Calculated properties

Calculations on MgGeZn2O4 (Pmm2) with MACE-MPA-0 (machine-learned potential) yield a volume of the conventional unit cell (Z = 1) of 113.1 Å³.

With DFT-PBE, we obtain for Rb2O (R-3m) a volume of the conventional unit cell (hexagonal axes) of 312.4 Å³ and a number of atoms in the cell of 9.

With PET-MAD-S 1.6 (machine-learned potential), we obtain for TiSnO4 (Pnc2) a volume of the conventional unit cell of 133.4 Å³ and a number of formula units Z of 2.

With hybrid DFT (HSE06), we obtain for Cs2Mg4Se3S (Amm2) a volume of the conventional unit cell of 620.1 Å³ and a number of formula units Z of 2.

Calculations on ReMoS4 (P-6m2) with PBE+D3(BJ) yield a volume of the conventional unit cell of 101.7 Å³, a number of atoms in the cell of 6 and a volume per atom of 16.94 Å³.

With DFT (r2SCAN), we obtain for RbSrBr3 (Cmcm) a volume of the conventional unit cell (20 atoms) of 746.0 Å³.

With r2SCAN+rVV10, we obtain for PbLiF3 (P63mc) a volume of the conventional unit cell of 239.0 Å³ and a number of formula units Z of 4.

With hybrid DFT (HSE06), we obtain for Al3Ag2Ba (P6/mmm) a volume of the conventional unit cell (6 atoms) of 130.0 Å³.